Task: estimate the GGA-PBEsol result for hexagonal chromium gallium carbide (Cr$_2$GaC) [P6$_3$/mmc].
Answer: atomic volume 10.8 A^3/atom

Task: estimate the DD-RSH-CAM result for a Fe$_{Te}$ center in gamma-tellurium dioxide.
Answer: (+1/0) CTL above the VBM 0.07 eV, (+1/0) CTL below the CBM 5.10 eV, (0/-1) CTL above the VBM 0.26 eV, (0/-1) CTL below the CBM 4.91 eV, (-1/-2) CTL above the VBM 3.74 eV and (-1/-2) CTL below the CBM 1.44 eV

Q: What does LDA give for CaCd2ZnSe4 [R3m]?
A: The minimum optical phonon frequency ω$_{min}$ at the Γ point (imaginary modes negative) is 12.35 1/cm.

Task: estimate the r²SCAN+rVV10 result for hexagonal lanthanum iron arsenide (La$_6$FeAs$_2$) [P$\bar{6}$2m].
Answer: net spin moment 0.00 μB/atom

Q: What does r²SCAN give for trigonal lutetium fluoride (LuF$_3$) [P$\bar{3}$m1]?
A: The average Bader volume per Lu atom is 11.4 Å³ and the average Bader volume per F atom is 14.6 Å³.

Task: estimate the r²SCAN result for huntite-type YGa3(BO3)4 [R32].
Answer: rms atomic displacement of yttrium per Cartesian direction at 298 K 0.078 Å, rms atomic displacement of gallium per Cartesian direction at 298 K 0.063 Å, rms atomic displacement of boron per Cartesian direction at 298 K 0.069 Å and rms atomic displacement of oxygen per Cartesian direction at 298 K 0.083 Å

Q: What does r²SCAN+rVV10 and r²SCAN give for HSO3F [P212121]?
A: The stiffness coefficient c$_{44}$ is 12.6 GPa, the stiffness coefficient c$_{55}$ is 7.7 GPa and the stiffness coefficient c$_{66}$ is 7.3 GPa.

In the lab, MgFe2O4 (spinel, Fd-3m) shows a density of 4.547 g/cm³ (X-ray).
Q: What does r²SCAN+U give for MgFe2O4 [C2/m]?
A: The energy above the convex hull is 101 meV/atom and the density ρ is 4.54 g/cm3.